DFT results

Ti2CoNi2Ga (No. 164); DFT-r2SCAN; cell volume (Z = 1) 76.86 Å³; volume per atom 12.81 Å³
HfCo8Zn3 (No. 156); DFT-r2SCAN; unit cell volume (12 atoms) 149.8 Å³
antiperovskite Sr3NSb; PBE+D3(BJ); unit cell volume (Z = 1) 138.7 Å³; volume per atom 27.73 Å³
Na2UTeO7 (Ama2); DFT-r2SCAN; unit-cell volume 590.5 Å³; number of formula units Z 4
PtPdGe2 (No. 26); PET-OMat-S (machine-learned potential); unit-cell volume (8 atoms) 134.0 Å³; volume per atom 16.75 Å³
Y2ScGaN4 (No. 166); DFT-r2SCAN; conventional cell volume (hexagonal axes, 24 atoms) 300.2 Å³
Nb6AlSn (No. 200); PET-OMat-S (machine-learned potential); unit cell volume 146.5 Å³; number of formula units Z 1; volume per atom 18.31 Å³
TiMoC2 (No. 194); DFT-r2SCAN; unit cell volume 162.4 Å³; number of formula units Z 4; volume per atom 10.15 Å³